According to DFT-r2SCAN, N2 Ni1 Th1 (P4/mmm, No. 123) has a conventional cell volume (4 atoms) of 50.64 Å³.

At the PET-MAD-S 1.6 (machine-learned potential) level, As1 N1 Sr6 (C2/m, No. 12) shows a conventional cell volume (16 atoms) of 636.7 Å³.

According to vdW-DF, AgAlO2 (I-42d) has a conventional cell volume (Z = 4) of 218.4 Å³.

According to DFT-HSE06, stannite CuZn2GaSe4 (I-42m) has a conventional cell volume (Z = 2) of 362.6 Å³ and a volume per atom of 22.66 Å³.

According to r2SCAN+U, Mg16 Ni21 O40 (C2/m, No. 12) has a conventional cell volume of 1451 Å³, a number of formula units Z of 2 and a volume per atom of 9.420 Å³.

At the PET-MAD-S 1.6 (machine-learned potential) level, NaPbSeF (P4/nmm) shows a conventional cell volume (Z = 2) of 172.7 Å³.

According to rev-vdW-DF2, As2 Bi4 Se3 (P-3m1, No. 164) has a conventional cell volume of 253.5 Å³ and a number of atoms in the cell of 9.

At the DFT-r2SCAN level, Al1 In1 O3 (R3c, No. 161) shows a conventional cell volume (hexagonal axes) of 305.1 Å³, a number of atoms in the cell of 30 and a volume per atom of 10.17 Å³.

According to DFT (LDA), Hf2 Mo3 Nb1 (R-3m, No. 166) has a conventional cell volume (hexagonal axes) of 317.2 Å³ and a number of atoms in the cell of 18.

According to PET-OMat-S (machine-learned potential), Al1 Sc5 Zn4 (P4/mmm, No. 123) has a conventional cell volume (10 atoms) of 189.6 Å³ and a volume per atom of 18.96 Å³.

At the DFT-r2SCAN level, Ca2Cd2AsS2Cl (Imm2) shows a conventional cell volume (Z = 2) of 385.8 Å³.

According to DFT-HSE06, TaW2 (Fd-3m) has a conventional cell volume (24 atoms) of 413.3 Å³.

At the DFT-PBEsol level, C1 Si4 Sn3 (Pmm2, No. 25) shows a conventional cell volume of 172.4 Å³, a number of atoms in the cell of 8 and a volume per atom of 21.55 Å³.

According to DFT (LDA), In4 S1 Se3 (Cm, No. 8) has a conventional cell volume of 438.5 Å³ and a number of formula units Z of 2.

At the r2SCANh level, Ba1 Ce1 N3 Ti1 (P2_1/c, No. 14) shows a conventional cell volume of 418.1 Å³ and a number of atoms in the cell of 24.

At the DFT-r2SCAN level, Cu8 Ge1 (I4/mmm, No. 139) shows a conventional cell volume of 213.1 Å³ and a number of formula units Z of 2.

According to DFT-r2SCAN, Hf1 O8 Sn3 (Cmmm, No. 65) has a conventional cell volume (24 atoms) of 293.5 Å³ and a volume per atom of 12.23 Å³.

At the MACE-MPA-0 (machine-learned potential) level, Rh4Co (I4/mmm) shows a conventional cell volume (Z = 2) of 136.9 Å³.

According to SevenNet-l3i5 (machine-learned potential), Ca2 In2 O5 (I4/mmm, No. 139) has a conventional cell volume of 282.7 Å³ and a number of atoms in the cell of 18.

At the DFT-r2SCAN level, (H3O)HSO4 (P-1) shows a conventional cell volume (Z = 2) of 197.0 Å³.

At the DFT-r2SCAN level, Al1 Fe5 V4 (P4/mmm, No. 123) shows a conventional cell volume (10 atoms) of 122.8 Å³.

At the r2SCAN+U+rVV10 level, H18 I6 N6 Ni1 (C2/c, No. 15) shows a conventional cell volume (Z = 4) of 1905 Å³.

According to PET-OMat-S (machine-learned potential), Sb (Pm-3m) has a conventional cell volume (1 atom) of 29.61 Å³.

According to DFT-HSE06, ordered BeS0.5Se0.5 (P-4m2, No. 115) has a conventional cell volume of 62.49 Å³, a number of atoms in the cell of 4 and a volume per atom of 15.62 Å³.